Simulation summary

Within r²SCAN, Sr2NiPtAl4 [Amm2] is found to have a DOS at the Fermi level (SOC included) of 0.46 per eV per atom. Within r²SCAN, PuFeH4 [Cmcm] is found to have a DOS at the Fermi level (SOC included) of 0.09 per eV per atom. Within r²SCAN, Ta3W2Rh [P4/mmm] is found to have a DOS at the Fermi level (SOC included) of 0.69 per eV per atom and a cohesive energy Ec including the spin-orbit interaction of 7.41 eV per atom. Within r²SCAN+rVV10, Ba2SrTe2 [P4/mbm] is found to have a DOS at the Fermi level (SOC included) of 0.19 per eV per atom. Within r²SCAN, CuMnSbS4 [Imma] is found to have a DOS at the Fermi level (SOC included) of 0.39 per eV per atom. Within r²SCAN, NiIr3 [R-3m] is found to have a DOS at the Fermi level (SOC included) of 1.02 per eV per atom and a cohesive energy Ec including the spin-orbit interaction of 5.92 eV per atom. AgNb2Te4 [Pm] was studied in r²SCAN+rVV10, where its DOS at the Fermi level (SOC included) equals 0.42 per eV per atom. Within r²SCAN, Sc5PtCu4 [P4/mmm] is found to have a DOS at the Fermi level (SOC included) of 0.59 per eV per atom and a cohesive energy Ec including the spin-orbit interaction of 4.56 eV per atom. Within r²SCAN, YIrSi3 [I4mm] is found to have a DOS at the Fermi level (SOC included) of 0.24 per eV per atom and a cohesive energy Ec including the spin-orbit interaction of 5.71 eV per atom. Within r²SCAN, Sc2Au2Zn [P4/mbm] is found to have a DOS at the Fermi level (SOC included) of 0.82 per eV per atom. NiTa3S6 [P6322] was studied in r²SCAN, where its DOS at the Fermi level (SOC included) equals 0.25 per eV per atom and its cohesive energy Ec including the spin-orbit interaction equals 5.62 eV per atom. Hf2Cu2Ga3 [Cmcm] was studied in r²SCAN, where its DOS at the Fermi level (SOC included) equals 0.23 per eV per atom. Within r²SCAN, WAlB4 [Immm] is found to have a DOS at the Fermi level (SOC included) of 0.32 per eV per atom and a cohesive energy Ec including the spin-orbit interaction of 6.09 eV per atom. Ti4IrGa [C2/m] was studied in r²SCAN, where its DOS at the Fermi level (SOC included) equals 0.65 per eV per atom. Within r²SCAN+rVV10, BaHg3Sb [I4mm] is found to have a DOS at the Fermi level (SOC included) of 0.19 per eV per atom. Within r²SCAN+rVV10, Y8SnBi5 [I-4] is found to have a DOS at the Fermi level (SOC included) of 0.41 per eV per atom. Within r²SCAN, BaAg3Au2 [P6/mmm] is found to have a DOS at the Fermi level (SOC included) of 0.49 per eV per atom. Within r²SCAN, MgMnIr2 [P4/mmm] is found to have a DOS at the Fermi level (SOC included) of 0.46 per eV per atom and a cohesive energy Ec including the spin-orbit interaction of 4.81 eV per atom. Within r²SCAN, SrAuZn2Al [Imm2] is found to have a DOS at the Fermi level (SOC included) of 0.49 per eV per atom. Within r²SCAN+rVV10, Tl2PuSnTe4 [P2/m] is found to have a DOS at the Fermi level (SOC included) of 0.56 per eV per atom. Ta3Mn7FeAl [P3m1] was studied in r²SCAN, where its DOS at the Fermi level (SOC included) equals 0.72 per eV per atom and its cohesive energy Ec including the spin-orbit interaction equals 4.53 eV per atom. Within r²SCAN+rVV10, Y6BiAs5 [C2/m] is found to have a DOS at the Fermi level (SOC included) of 0.10 per eV per atom. Ti2Mn3Sb2 [R3m] was studied in r²SCAN, where its DOS at the Fermi level (SOC included) equals 0.56 per eV per atom. Within r²SCAN, Hf2FeGa [P4/mmm] is found to have a DOS at the Fermi level (SOC included) of 0.43 per eV per atom.